First-principles data

Compound; Symmetry; Method; Result
trigonal LiCdInCl₆; No. 163; r²SCAN; chlorine 3p band centre (filled states only, valence band top at zero) -1.35 eV
triclinic KSb₂Se₄; No. 2; r²SCAN+rVV10; selenium 4p band centre (filled states only, valence band top at zero) -2.54 eV
Cs2TlVSe4; I-42m; r²SCAN+rVV10; "vanadium 3d band centre (filled states only, valence band top at zero) -1.55 eV; electron occupation of the 4p subshell per selenium atom 4.7; selenium 4p band centre (filled states only, valence band top at zero) -1.32 eV"
monoclinic K₂Y₄Cu₄Se₉; No. 12; r²SCAN; selenium 4p band centre (filled states only, valence band top at zero) -3.03 eV
monoclinic Pb(SeH)Br; No. 12; r²SCAN+rVV10; "selenium 4p band centre (filled states only, valence band top at zero) -2.22 eV; electron occupation of the 4p subshell per bromine atom 5.4; bromine 4p band centre (filled states only, valence band top at zero) -2.20 eV"
rhombohedral K₂CdZr₃S₈; No. 160; r²SCAN+rVV10; sulfur 3p band centre (filled states only, valence band top at zero) -2.11 eV
orthorhombic K₂GdCl₅; No. 62; r²SCAN+rVV10; chlorine 3p band centre (filled states only, valence band top at zero) -1.11 eV
monoclinic Sb₃TeCl₇; No. 8; r²SCAN+rVV10; "tellurium 5p band centre (filled states only, valence band top at zero) -1.65 eV; electron occupation of the 3p subshell per chlorine atom 5.4; chlorine 3p band centre (filled states only, valence band top at zero) -2.76 eV"
orthorhombic Rb₂NiWS₄; No. 70; r²SCAN+rVV10; sulfur 3p band centre (filled states only, valence band top at zero) -3.78 eV
Ca2CdSnCl8; P2/m; r²SCAN+rVV10; chlorine 3p band centre (filled states only, valence band top at zero) -2.60 eV
PdSnS4; C2/m; r²SCAN+rVV10; sulfur 3p band centre (filled states only, valence band top at zero) -2.85 eV
Cs3Tl3SrBr8; R-3m; r²SCAN+rVV10; bromine 4p band centre (filled states only, valence band top at zero) -1.29 eV
monoclinic ordered Rb₀.₅K₁.₅ThTe₃; No. 12; r²SCAN+rVV10; "thorium 5f band centre (filled states only, valence band top at zero) -0.96 eV; electron occupation of the 5s subshell per tellurium atom 1.7; tellurium 5s band centre (filled states only, valence band top at zero) -9.84 eV; electron occupation of the 5p subshell per tellurium atom 4.8; tellurium 5p band centre (filled states only, valence band top at zero) -1.39 eV"
monoclinic Rb₃CeBi₂S₆; No. 12; r²SCAN+rVV10; "bismuth 6s band centre (filled states only, valence band top at zero) -11.09 eV; electron occupation of the 6p subshell per bismuth atom 2.1; electron occupation of the 3p subshell per sulfur atom 4.9; sulfur 3p band centre (filled states only, valence band top at zero) -3.16 eV"
tetragonal Cs₃SnCl₇; No. 127; r²SCAN+rVV10; chlorine 3p band centre (filled states only, valence band top at zero) -1.71 eV
K2UTiSe4; P2/m; r²SCAN+rVV10; "titanium 3d band centre (filled states only, valence band top at zero) -1.71 eV; electron occupation of the 4p subshell per selenium atom 4.8; selenium 4p band centre (filled states only, valence band top at zero) -3.25 eV"
monoclinic K₂PuCl₆; No. 12; r²SCAN+U; chlorine 3p band centre (filled states only, valence band top at zero) -1.44 eV
orthorhombic Rb₂TaI₂Br₄; No. 69; r²SCAN+rVV10; bromine 4p band centre (filled states only, valence band top at zero) -3.60 eV
orthorhombic BaGeS₂; No. 26; r²SCAN+rVV10; sulfur 3p band centre (filled states only, valence band top at zero) -2.21 eV
rhombohedral Sb₂SeS₂; No. 166; r²SCAN+rVV10; sulfur 3p band centre (filled states only, valence band top at zero) -3.08 eV
monoclinic KPuBr₅; No. 15; r²SCAN+U; bromine 4p band centre (filled states only, valence band top at zero) -1.28 eV
Li2TlMnCl8; P-1; r²SCAN+U; chlorine 3p band centre (filled states only, valence band top at zero) -1.62 eV
monoclinic AcSBr; No. 14; r²SCAN+rVV10; bromine 4p band centre (filled states only, valence band top at zero) -2.35 eV
trigonal NiNpCl₆; No. 162; r²SCAN+U+rVV10; chlorine 3p band centre (filled states only, valence band top at zero) -2.30 eV